First-principles data

## monoclinic TeCl3 (space group #8), P = 2 GPa
HSE06+BSE results
binding energy of the lowest direct exciton: 0.984 eV
energy of the lowest bright exciton: 2.978 eV
refractive index at 589 nm with excitons: 2.405

## tetragonal Na5CuO2Te (space group #123), +3.6% shear, axes [100] and [001]
HSE06+BSE results
binding energy of the lowest direct exciton: 1.674 eV

## cubic MgSnF6 (space group #225), P = 16 GPa
HSE06+BSE results
binding energy of the lowest direct exciton: 2.484 eV
energy of the lowest bright exciton: 6.837 eV
refractive index at 589 nm with excitons: 1.426

## monoclinic WMoSSe3 (space group #11), nanosheet, layer count 1
HSE06+BSE results
binding energy of the lowest direct exciton: 0.505 eV
energy of the lowest bright exciton: 1.666 eV

## trigonal Cs2ZrCl6 (space group #164), +1.5% axial strain in the [1-100] direction
HSE06+BSE results
binding energy of the lowest direct exciton: 2.016 eV
energy of the lowest bright exciton: 3.580 eV
refractive index at 589 nm with excitons: 1.882

## monoclinic Sc2S2O6ClF (space group #6)
HSE06+BSE results
binding energy of the lowest direct exciton: 1.258 eV
energy of the lowest bright exciton: 4.322 eV
refractive index at 589 nm with excitons: 1.914

## bromoform (CHBr3) (space group #173)
HSE06+BSE results
binding energy of the lowest direct exciton: 2.236 eV
energy of the lowest bright exciton: 3.505 eV
refractive index at 589 nm with excitons: 1.873

## orthorhombic LaAlTa2O8 (space group #44)
HSE06+BSE results
remark: doubtful
binding energy of the lowest direct exciton: 0.630 eV
energy of the lowest bright exciton: 4.091 eV
refractive index at 589 nm with excitons: 2.230

## cubic SrF2 (space group Fm-3m), started as fluorite
HSE06+BSE results
binding energy of the lowest direct exciton: 1.414 eV
energy of the lowest bright exciton: 7.663 eV
refractive index at 589 nm with excitons: 1.568
observed: refractive index = 1.44 (nominal over transparency range)

## tetragonal CH4N2Se (space group #129), P = 0.5 GPa
G0W0+BSE results
binding energy of the lowest direct exciton: 1.794 eV
refractive index at 589 nm with excitons: 1.786

## cubic Xe (space group #229), P = 1.5 GPa
G0W0+BSE results
binding energy of the lowest direct exciton: 0.897 eV
energy of the lowest bright exciton: 8.566 eV
onset of strong absorption (10 per μm): 8.315 eV
reflectance at 589 nm: 5.881 %
refractive index at 589 nm: 1.640
refractive index at 193 nm: 1.913
observed: Xe (fcc, Fm-3m) at ambient pressure: exciton binding energy = 1.02 eV (Wannier series Rydberg, fitted for n >= 2); Xe (solid, Fm-3m) at ambient pressure: refractive index = 1.443 (at 546.1 nm, solid at the triple point)

## orthorhombic N3Cl (space group #36)
G0W0+BSE results
binding energy of the lowest direct exciton: 3.810 eV
energy of the lowest bright exciton: 3.974 eV

## rhombohedral Mg3Zn2O5 (space group #166), P = 6 GPa
G0W0+BSE results
binding energy of the lowest direct exciton: 0.447 eV
refractive index at 589 nm with excitons: 1.881

## trigonal SrHOCl (space group #156)
HSE06+BSE results
binding energy of the lowest direct exciton: 0.805 eV
energy of the lowest bright exciton: 5.519 eV
refractive index at 589 nm with excitons: 1.795

## orthorhombic BeCa2O3 (space group #44)
HSE06+BSE results
binding energy of the lowest direct exciton: 0.951 eV
refractive index at 589 nm with excitons: 1.988

## Si2CN4 (space group Aea2)
HSE06+BSE results
binding energy of the lowest direct exciton: 1.423 eV
refractive index at 589 nm with excitons: 1.880

## orthorhombic BaSi6N8O (space group #44), under biaxial strain of -3.6% in the (001) plane, other dimensions fixed
HSE06+BSE results
binding energy of the lowest direct exciton: 0.668 eV
refractive index at 589 nm with excitons: 2.099

## monoclinic RbTaP2O8 (space group #12)
HSE06+BSE results
binding energy of the lowest direct exciton: 1.295 eV
energy of the lowest bright exciton: 4.169 eV
refractive index at 589 nm with excitons: 1.787

## monoclinic GeTiO4 (space group #9), +2% (100) biaxial strain
G0W0+BSE results
remark: doubtful: the cells may differ in a second way, such as a distortion that only some of them made, so their differences needn't come from the stated change
binding energy of the lowest direct exciton: 2.037 eV
energy of the lowest bright exciton: 5.222 eV

## triclinic PN2Cl5 (space group #1), P = 1.5 GPa
G0W0+BSE results
binding energy of the lowest direct exciton: 2.614 eV
energy of the lowest bright exciton: 5.077 eV
refractive index at 589 nm with excitons: 1.659